Compound	Symmetry	Method	Energy given off on taking up N2 [eV per molecule]	Mass that the first step takes up as N2 [%]
ScMn2	Cmcm	r2SCAN	8.09	4.3